{"formula": "GaAl2CrS6", "sg": "C2/c", "xc": "r2SCAN", "mean on-site interatomic force constant (IFC) for Ga [N/m]": 104, "mean on-site interatomic force constant (IFC) for Al [N/m]": 199, "mean on-site interatomic force constant (IFC) for Cr [N/m]": 185, "mean on-site interatomic force constant (IFC) for S [N/m]": 153}
{"formula": "Rb₂PbAs₂", "sg": "Ibam", "xc": "r2SCAN", "mean atomic volume [A^3/atom]": 39}
{"formula": "cubic molybdenum hexafluoride", "xc": "r2SCAN+rVV10", "E above hull [meV/atom]": 46, "E_coh [eV per atom]": 4.28, "density [g cm⁻³]": 2.76, "observed": "density 2.88 g/cm³ (body-centred cubic, 278 K)"}
{"formula": "BaTaSbO₆", "sg": "P3̄1c", "xc": "r2SCAN", "root-mean-square displacement of oxygen along the c axis at 298 K [angstrom]": 0.103, "u_rms of O perpendicular to c at 298 K [angstrom]": 0.099}
{"formula": "La₅MgRe₃O₁₆", "sg": "P1̄", "xc": "r2SCAN", "elastic stiffness C11 [GPa]": 244, "elastic stiffness C12 [GPa]": 115, "elastic stiffness C13 [GPa]": 111, "elastic stiffness C22 [GPa]": 240, "elastic stiffness C23 [GPa]": 114, "elastic stiffness C33 [GPa]": 195}
{"formula": "Sc₄Ge₂O", "sg": "I4/mmm", "xc": "r2SCAN", "PDOS(E_F) of scandium 3d orbitals per eV per atom of Sc": 0.61, "PDOS(E_F) of germanium 4s orbitals per eV per atom of Ge": 0.004, "PDOS(E_F) of germanium 4p orbitals per eV per atom of Ge": 0.11, "PDOS(E_F) of oxygen 2p orbitals per eV per atom of O": 0.030}
{"formula": "Ca2NiO3Br", "sg": "P4/nmm", "xc": "r2SCAN+U+rVV10", "L* (CIELAB colour)": 40, "color coordinate a*": 2, "CIELAB yellow-blue coordinate b*": -10, "CIELAB chroma C*": 10}
{"formula": "2H-molybdenum diselenide", "sg": "P6₃/mmc", "case": "Fe-for-Mo substitution (FeMo), defect formation energy minimized over growth conditions", "xc": "r2SCAN+rVV10 with HSE06 band edges", "formation energy at the VBM for charge state +2 [eV]": 1.61, "formation energy at the VBM for charge state +1 [eV]": 1.40, "formation energy at the VBM for charge state 0 [eV]": 1.70, "formation energy at the VBM for charge state -1 [eV]": 2.44, "formation energy at the VBM for charge state -2 [eV]": 3.62, "formation energy at the VBM for charge state -3 [eV]": 5.03}